First-principles data

Within r2SCAN+rVV10, Pa2BrCl8 [C2/m] is found to have a sizes of spin moments (with spin-orbit coupling, Pa) of 0.33 μB and a net spin moment (with spin-orbit coupling) of 0.79 μB per formula unit.
Within HSE06 with spin–orbit coupling, electrons in Y6SeO12 [R-3] is found to have a highest power factor over relaxation time (300 K) of 3.9 ×10¹⁰ W/(m K² s), a highest power factor over relaxation time (600 K) of 10 ×10¹⁰ W/(m K² s) and a highest power factor over relaxation time (900 K) of 17 ×10¹⁰ W/(m K² s).
Im-3m W(100) on P42/mnm MoO2(001) was studied in r2SCAN+rVV10, where its work of separation equals 4.59 J/m², its shortest distance across equals 1.87 Å and its contact potential equals -0.0286 eV.
Within r²SCAN, the Mo-Ni-Pd compound MoNi4Pd [F-43m] is found to have a plasma frequency of 3.11 eV, a rms Fermi velocity of 2.29 ×10⁵ m/s, a resistivity times mean free path of 12.5 ×10⁻¹⁶ Ω m² and a spin polarisation of current of -2 %.
Within r²SCAN, Sc2SbTe [R-3m] is found to have a resistivity times mean free path, ρλ (in the basal plane) of 16.19 10⁻¹⁶ Ω m² and a resistivity times mean free path, ρλ (along c) of 19.14 10⁻¹⁶ Ω m².
Sn at the Sb position (Sn_Sb) in GeSb2Te4 [R3m] (3a site at x = 0, y = 0, z = 0.48, growth conditions giving the lowest defect formation energy) was studied in r2SCAN+rVV10 with HSE06 band edges (remark: Its formation energy is below zero at every Fermi level, so either the crystal takes up this defect in bulk, or a competing phase that would limit it isn't listed), where its formation energy with Fermi level at valence band top (charge 0) equals -0.12 eV and its formation energy with Fermi level at valence band top (charge -1) equals -0.12 eV.
GeSeS [Pmm2] (at 300 K) was studied in r2SCAN+rVV10, where its median speed (heat carriers along the worst direction) equals 1.2 km/s and its median lifetime (heat carriers along the worst direction) equals 29 ps.
Within r²SCAN, Ba3Rh4Si16 [I4/mmm] is found to have an absorption of a small sphere in water (400 to 700 nm) of 16 μm²/μm³ and an absorption of a small sphere in water (700 to 1350 nm) of 6.0 μm²/μm³.